DFT results

orthorhombic Mg4Ag2InGaS8 in Amm2 was studied in PBEsol, where its unit-cell volume equals 717.2 Å³ and its number of atoms in the cell equals 32.
Within LDA, cubic Cs2KRhCl6 in Fm-3m is found to have a cell volume of 1083 Å³ and a number of formula units Z of 4.
hexagonal TaRh3 in P63/mmc was studied in r2SCAN, where its unit cell volume equals 115.4 Å³, its number of formula units Z equals 2 and its volume per atom equals 14.43 Å³.
C15 HfW2 was studied in r2SCAN, where its unit cell volume (24 atoms) equals 436.8 Å³.
monoclinic SiBr4 in P21/c was studied in r2SCAN+D3(BJ), where its volume of the conventional unit cell (Z = 4) equals 668.4 Å³ and its volume per atom equals 33.42 Å³.
Within PET-OMat-S (machine-learned potential), monoclinic Mn2PBr in Cm (remark: doubtful: it relaxed to a cell whose proportions differ from the given one's by over 8%) is found to have a volume of the conventional unit cell of 142.9 Å³ and a number of atoms in the cell of 8.
Within r2SCAN+rVV10, antiperovskite Ba3SnO in Pm-3m is found to have a unit cell volume (5 atoms) of 160.7 Å³.
Within PBEsol, cubic CaZrTcH6 in F-43m is found to have a cell volume V of 320.8 Å³ and a number of atoms in the cell of 36.
ScMnInBi3 in R3m was studied in r2SCAN+rVV10, where its unit cell volume (hexagonal axes, Z = 3) equals 533.7 Å³ and its volume per atom equals 29.65 Å³.
Within PBEsol, CsSbF6 in R-3 is found to have a conventional cell volume (hexagonal axes) of 438.7 Å³ and a number of atoms in the cell of 24.
Within PBEsol, cubic Nb12Fe2PdRu in Fm-3 is found to have a volume of the unit cell (64 atoms) of 1041 Å³.
La2Fe2O3S2 in I4/mmm was studied in HSE06, where its cell volume (18 atoms) equals 295.2 Å³.
Within r2SCAN, Li3(BF4)F2 in P-3m1 is found to have a unit cell volume (Z = 2) of 223.8 Å³ and a volume per atom of 11.19 Å³.
alpha-quartz SiO2 in P3221 was studied in non-SCC DFTB (tight binding), where its unit cell volume (9 atoms) equals 110.6 Å³.
Within LDA, cubic Sr2ZrLaO6 in Fm-3m is found to have a cell volume of 630.5 Å³ and a number of atoms in the cell of 40.
Within SevenNet-l3i5+D3(BJ) (machine-learned potential), rhombohedral Ga6AlN3As4 in R3m is found to have a volume of the unit cell (hexagonal axes) of 734.2 Å³ and a number of formula units Z of 3.
cubic MnZn in Pm-3m was studied in WC, where its cell volume V equals 25.38 Å³, its number of atoms in the cell equals 2 and its volume per atom equals 12.69 Å³.
orthorhombic C2H3N in Cmc21 was studied in r2SCAN+rVV10, where its conventional cell volume (Z = 4) equals 225.1 Å³.
Within EAM (force field), Ni3Fe in I4/mmm is found to have a unit cell volume (Z = 2) of 88.72 Å³.
rhombohedral Zr2Nb2C3 in R-3m was studied in r2SCAN, where its unit-cell volume (hexagonal axes, 21 atoms) equals 284.3 Å³ and its volume per atom equals 13.54 Å³.
Within PET-OMat-S (machine-learned potential), cubic Mn3Rh in Pm-3m is found to have a conventional cell volume of 51.20 Å³ and a number of atoms in the cell of 4.
orthorhombic Pb2GeHgTe4 in Cmmm was studied in PBEsol, where its conventional cell volume equals 482.2 Å³, its number of atoms in the cell equals 16 and its volume per atom equals 30.14 Å³.
Hf2TiWNi2Si6 in Cm was studied in PBEsol, where its cell volume V (24 atoms) equals 349.0 Å³ and its volume per atom equals 14.54 Å³.
Nb2WTe4Se2 in R3m was studied in r2SCAN+rVV10, where its cell volume (hexagonal axes) equals 675.8 Å³ and its number of formula units Z equals 3.
Within r2SCAN, trigonal Hf5Zr4C in P-3m1 is found to have a conventional cell volume (Z = 1) of 211.0 Å³ and a volume per atom of 21.10 Å³.
Within r2SCAN+D3(BJ), rhombohedral InSbSeTe2 in R3m is found to have a unit cell volume (hexagonal axes) of 451.6 Å³ and a number of atoms in the cell of 15.
tetragonal SrAgPO4 in I-4 was studied in PBEsol, where its unit cell volume (Z = 2) equals 243.6 Å³.
Within PET-OMat-S+D3(BJ) (machine-learned potential), MgMnTeSe in Pmm2 is found to have a unit cell volume of 112.6 Å³, a number of formula units Z of 1 and a volume per atom of 28.16 Å³.
MgZr2Pt9 in P4/mmm was studied in r2SCAN, where its cell volume equals 190.6 Å³ and its number of formula units Z equals 1.
rhombohedral PtBi2SnO6 in R3 was studied in PBEsol, where its unit cell volume (hexagonal axes, Z = 3) equals 419.0 Å³.
TiV in R-3m was studied in MEAM (force field), where its unit cell volume (hexagonal axes, 6 atoms) equals 98.32 Å³ and its volume per atom equals 16.39 Å³.
Within SevenNet-0 (machine-learned potential), orthorhombic Pb3SeO4I2 in Amm2 is found to have a volume of the unit cell (Z = 2) of 463.4 Å³.